DFT results

At the PBEsol level, rhombohedral ordered In0.4Al0.6N (space group No. 160) (under 15 GPa pressure) shows a frequency of the lowest Γ-point optical mode (negative values denote imaginary frequencies) of 53.33 cm-1.
According to r2SCAN, orthorhombic Cu5Ge (space group No. 65) has a frequency of the lowest Γ-point optical mode (negative values denote imaginary frequencies) of 130.7 cm-1.
According to HSE06+D3(BJ), monoclinic HfMoS4 (space group No. 6) has a frequency of the lowest Γ-point optical mode (negative values denote imaginary frequencies) of 106.2 cm-1.
At the PBEsol level, monoclinic Ir2SbAsSe2 (space group No. 4) (uniaxial strain ∥ [001]: -2.25%, transverse dimensions constant) shows a frequency of the lowest Γ-point optical mode (negative values denote imaginary frequencies) of 106.2 cm-1, a direction-averaged optical dielectric constant of 17.64 and a direction-averaged n(0) of 4.200.